{"formula": "MnAs2O6", "sg": "No. 162", "case": "↑↑↓ spin order", "xc": "AM05+U", "total magnetic moment per atom [μ_B/atom]": 0.2}
{"formula": "corundum Al2O3", "case": "V_O⁰, neutral charge state", "xc": "DFT (r2SCAN)", "remark": "this method missed its lab check", "formation energy relative to ½ O2(g) [eV]": 7.46}
{"formula": "Ba4Zr3O10", "sg": "I4/mmm", "case": "Al on Zr's site, site 4e at 0 0 0.14, in the growth that favours it most", "xc": "r2SCAN with HSE06 band edges", "remark": "further charges may be stable", "ΔH_f (E_F = E_VBM + E_g/2) [eV]": 0.26}
{"formula": "La2Au4ZnGa3", "sg": "No. 115", "case": "In_Ga (5-fold site), on 1 of 12 sublattice sites", "xc": "vdW-DF3-opt1", "average DOS within approximately ±0.4 eV of the Fermi level [states/eV per atom]": 0.582}
{"formula": "GeSb2Te4", "sg": "No. 160", "xc": "r2SCAN+SOC", "remark": "The undoped crystal's own electrons and holes change the coefficient by 10 μV/K or more up to 10¹⁹ per cm³ at 300 K, up to 10²⁰ at 600 K and up to 10²⁰ at 900 K, and the second set's often at heavier doping and lower temperature too. Those values hang on the overlap, and on giving electrons and holes the same relaxation time. r2SCAN can close a real gap. HSE06 gives these bands no gap", "intrinsic a-axis thermopower at 300 K [μV/K]": 3, "intrinsic a-axis thermopower at 600 K [μV/K]": 13, "intrinsic a-axis thermopower at 900 K [μV/K]": 10, "thermopower S (undoped, c direction, 300 K) [μV/K]": 54, "thermopower S (undoped, c direction, 600 K) [μV/K]": 88, "thermopower S (undoped, c direction, 900 K) [μV/K]": 84}
{"formula": "Ti2ON", "sg": "No. 123", "case": "O 1s level, reference: IrO2, in space group 136", "xc": "DFT (r2SCAN)", "binding energy relative to the Fermi level [eV]": 532.30, "shift in binding energy [eV]": 2.30, "ΔBE (initial-state contribution) [eV]": 1.84, "relaxation contribution to the binding energy shift [eV]": 0.46}
{"formula": "Ba2NdBiO6", "sg": "No. 12", "xc": "DFT (r2SCAN)", "K/G": 2.40, "speed of longitudinal sound waves [km s⁻¹]": 5.10, "shear sound velocity [km s⁻¹]": 2.64, "Debye velocity [km s⁻¹]": 2.95, "Debye temp. [K]": 344, "κ_ph,min [W m-1 K-1]": 0.88}
{"formula": "monoclinic HfO2", "case": "W hopping between interstitial positions, 2+ charge state", "xc": "RPA+ on HSE06's orbitals", "remark": "The program warned of excitonic_instability at the lowest form or on the highest hop, so an electronic state may not be the lowest; At the highest saddle the closed shell isn't the lowest electronic state; If the spin changes on the way, to 2 unpaired electrons, the barrier in r2SCAN could be as low as 2.65 eV; If the spin changes on the way, to 2 unpaired electrons, the barrier in HSE06 could be as low as 2.78 eV; this method missed its lab check", "[1 0 1] migration barrier [eV]": 3.37}
{"formula": "Er4AgAl12(2 1 1)", "sg": "No. 229", "xc": "DFT (r2SCAN)", "surface energy per unit area [J/m^2]": 1.4}
{"formula": "ZnBeTe2", "sg": "No. 115", "xc": "r2SCAN+rVV10", "Be–Te nearest-neighbor distance [angstrom]": 2.47, "Zn–Te nearest-neighbor distance [angstrom]": 2.61}
{"formula": "Ti2MnFe3", "sg": "P63/mmc", "xc": "DFT (r2SCAN)", "total magnetic moment per atom [μ_B/atom]": 1.2}
{"formula": "YNiP", "sg": "No. 187", "xc": "DFT (r2SCAN)", "Fermi-level density of states [per eV per atom]": 0.51}
{"formula": "SrCuMn2O5", "sg": "P1", "xc": "r2SCAN+U", "remark": "the magnetic order is undecided", "maximum magnetic moment on an individual atom [Bohr magnetons]": 3.61, "saturation magnetic polarisation J_s [T]": 0.01, "modulus of the electron spin polarization P(E_F) [%]": 13, "ferromagnetic stabilization energy relative to the lowest competing magnetic order [meV per magnetic atom]": -18}
{"formula": "AgCrTiS4", "sg": "No. 24", "case": "calculated at 300 K", "xc": "DFT (r2SCAN)", "intragrain lattice thermal conductivity along a for a grain size of 100 nm [W m-1 K-1]": 2.1, "b-axis lattice thermal conductivity of a single 100 nm grain [W m-1 K-1]": 1.8, "lattice thermal conductivity κ_L of an individual 100 nm crystallite along the c axis [W m-1 K-1]": 1.3}
{"formula": "WCo7", "sg": "No. 187", "case": "Sn in dilute solid solution", "xc": "DFT (r2SCAN)", "remark": "it replaces W", "dissolution energy at saturation [eV]": 0.11, "change in volume on solute incorporation [Å³ per solute atom]": 5.9}
{"formula": "Ba3SrCo4O12", "sg": "No. 25", "xc": "r2SCAN+U", "Curie-Weiss temperature θ_CW [K]": 153}
{"formula": "MgTl2SiSe4", "sg": "No. 121", "case": "(001)-plane biaxial strain: +1%", "xc": "PET-OMAD-S (machine-learned potential)", "E_strain [meV atom⁻¹]": 0.841, "direction-averaged in-plane stress σ_ip (positive for tension) [GPa]": 0.510}
{"formula": "Ti2Mn2RuIrSi2", "sg": "No. 115", "xc": "DFT (r2SCAN)", "average partial charge on titanium by Bader partitioning [e]": 1.39, "average partial charge on manganese by Bader partitioning [e]": -0.03, "average partial charge on ruthenium by Bader partitioning [e]": -1.21, "average partial charge on iridium by Bader partitioning [e]": -1.77, "average partial charge on silicon by Bader partitioning [e]": 0.13}
{"formula": "fluorite CeO2", "case": "N_O", "xc": "r2SCAN with HSE06 band edges", "(3+/2+) triple donor level above the valence band [eV]": 1.26, "(3+/2+) triple donor level below the conduction band [eV]": 2.25}
{"formula": "ordered Ti0.5Zr0.5N", "sg": "No. 187", "xc": "PBEsol+DMFT", "maximum long-time d-shell magnetic moment in the paramagnetic phase [Bohr magnetons]": 0.062, "largest instantaneous d-shell magnetic moment [Bohr magnetons]": 1.392, "quasiparticle mass enhancement factor m*/m_b": 1.083}
{"formula": "Cs2TlVOF5", "sg": "No. 107", "xc": "r2SCAN+U", "atomic volume [Å3/atom]": 19}
{"formula": "MgZrTiO5", "sg": "No. 36", "xc": "SevenNet-0+D3(BJ) (machine-learned potential)", "E_f [eV per atom]": -3.1}
{"formula": "Ba2Au3In4Sn", "sg": "P-4m2", "xc": "DFT (r2SCAN)", "hyperbolic bandwidth [eV]": 0.00, "average interband ε₂ between 800 and 2500 nm": 37}
{"formula": "Hf3Zr2In2", "sg": "C2/m", "xc": "DFT (r2SCAN)", "K_0 [GPa]": 105}